DFT results

Q: What does PBEsol+SOC give for the CoNiSi(001) surface [Pnma] (3.5 Å slab)?
A: The surface energy is 2.5 J/m².

Task: estimate the r²SCAN+U result for CoAl2F9 [C2/m].
Answer: field gradient Vzz (Co) 23.9 ×10²¹ V/m², field gradient's asymmetry (Co) 0.07, quadrupole coupling size (Co) 243 MHz, highest NQR line (Co) 52.0 MHz, field gradient Vzz (Al) -0.27 ×10²¹ V/m² and field gradient's asymmetry (Al) 0.11